First-principles data

| crystal | symmetry | method | result |
|---|---|---|---|
| Li2SnF6 | P-31m | DFT-PBEsol | unit cell volume 97.16 Å³; number of formula units Z 1 |
| Pd2AuZn6 | P-62m | DFT-r2SCAN | unit cell volume 132.5 Å³; number of atoms in the cell 9; volume per atom 14.72 Å³ |
| cubic CoSe2 | Pa-3 | PET-OMat-S (machine-learned potential) | unit cell volume 201.3 Å³; number of atoms in the cell 12; volume per atom 16.78 Å³ |
| NaBaBr3 | Cmcm, No. 63 | DFT-r2SCAN | unit cell volume (20 atoms) 643.4 Å³ |
| Cu2In3 | P-3m1 | DFT-r2SCAN | unit cell volume 96.30 Å³; number of atoms in the cell 5 |
| CuRhAl2 | P4/mmm, No. 123 | DFT-PBEsol | unit cell volume (Z = 1) 52.22 Å³ |
| PaO2F | R-3m | r²SCAN+rVV10 | unit cell volume (hexagonal axes, 48 atoms) 613.4 Å³ |
| CaZnSi2O6 clinopyroxene | - | SevenNet-0 (machine-learned potential) | unit cell volume 462.6 Å³; number of formula units Z 4; volume per atom 11.56 Å³ |
| AgPN2 | I-42d, No. 122 | DFT-PBEsol | unit cell volume 173.9 Å³; number of atoms in the cell 16 |
| anti-CdI2-type Ti2O | - | SevenNet-0 (machine-learned potential) | unit cell volume 37.00 Å³; number of atoms in the cell 3 |
| B1 RbI | - | DFT-PBE | unit cell volume 420.6 Å³; number of atoms in the cell 8; volume per atom 52.57 Å³ |
| Zr2PtSi2 | Immm, No. 71 | r²SCAN+SOC | unit cell volume 168.9 Å³; number of atoms in the cell 10 |
| Ti3TaIn2C2 | P3m1, No. 156 | DFT-PBEsol | unit cell volume (Z = 1) 118.2 Å³ |
| tetragonal YNbO4 | I41/a | PET-OMat-S (machine-learned potential) | unit cell volume (24 atoms) 306.9 Å³ |
| YInN2 | Pna21, No. 33 | DFT-HSE06 | unit cell volume 265.3 Å³; number of formula units Z 4 |
| SnSbSe | P3m1, No. 156 | r²SCAN+rVV10 | unit cell volume 172.9 Å³; number of atoms in the cell 6 |
| BaMgTaN3 | I4mm, No. 107 | DFT-r2SCAN | unit cell volume 174.2 Å³; number of formula units Z 2; volume per atom 14.52 Å³ |
| Mn2FeCo | P4/mmm | MACE-MPA-0 (machine-learned potential) | unit cell volume 46.85 Å³; number of atoms in the cell 4 |
| Y3Mn3Zn2N2 | R-3m | DFT-PBEsol | unit cell volume (hexagonal axes) 954.5 Å³; number of formula units Z 6 |
| SrCaLi2HfSe5 | Cm, No. 8 | DFT-r2SCAN | unit cell volume (20 atoms) 471.2 Å³ |
| Ba2Ag8Se7 | Pmn21, No. 31 | DFT-r2SCAN | unit cell volume (Z = 2) 840.1 Å³ |
| MnTe | I4/m, No. 87 | DFT-r2SCAN | unit cell volume (Z = 8) 432.2 Å³ |
| CdSb2 | Pna21, No. 33 | DFT-PBE | unit cell volume (12 atoms) 445.8 Å³ |
| Ba2PtSn6 | Amm2 | r²SCAN+rVV10 | unit cell volume 550.3 Å³; number of atoms in the cell 18 |